Calculated properties

orthorhombic CaPbZr2O6 (Pmm2) / MACE-MPA-0 (machine-learned potential) / conventional cell volume (Z = 1) 150.5 Å³
rhombohedral BaCu2Al (R-3m) / r²SCAN / conventional cell volume (hexagonal axes) 275.5 Å³ / number of atoms in the cell 12
Co (Fm-3m) / SevenNet-0 (machine-learned potential) / conventional cell volume (4 atoms) 43.70 Å³
rhombohedral Rb2LuGaCl6 (R-3) / r²SCAN / conventional cell volume (hexagonal axes) 939.1 Å³ / number of atoms in the cell 30